Simulation summary

Q: What does r2SCAN meta-GGA give for Sc4C2S (Cmcm) (remark: the crystal is unstable)?
A: The energy liberated by reaction with solid Al is 2.25 eV per Al atom.

Q: What does r2SCAN+rVV10 give for lanthanum sulfide bromide (Pnma)?
A: The energy liberated by reaction with solid Al is 0.00 eV per Al atom and the first-step aluminum uptake by weight of starting material is 0.0 %.

Q: What does r2SCAN meta-GGA give for cubic Pt3Al (remark: the crystal is unstable)?
A: The energy liberated by reaction with solid Al is 2.40 eV per Al atom.